Simulation summary

According to r2SCAN, the (1 1 0) surface of orthorhombic Ba2O9SrTi3 (No. 35) (terminated by a half-occupied layer of SrO, with TiO2 beneath) has an average surface stress (fxx + fyy)/2 (positive in tension) of -0.5 N/m.

At the r2SCAN level, the (1 0 1) surface of orthorhombic ErNiSn (No. 62) (Er-terminated, with ErNiSn beneath) shows an average surface stress (fxx + fyy)/2 (positive in tension) of 0.2 N/m.

According to r2SCAN+U, the (100) surface of BaMo(BO3)2 (P-1) (ending in half a plane of O over B, O, half a plane of O and BaMo) has an average surface stress (fxx + fyy)/2 (positive in tension) of 0.5 N/m.

According to r2SCAN+rVV10, the (1 1 1) surface of orthorhombic cerium diantimonide (No. 64) (Sb-terminated, with Ce and Ce beneath) has an average surface stress (fxx + fyy)/2 (positive in tension) of 0.9 N/m.